DFT results

LaGeSe3 in P21/c, no. 14; r2SCAN+D4; exfoliation energy 29.1 meV/Å²; exfoliation energy without the dispersion term 15.3 meV/Å²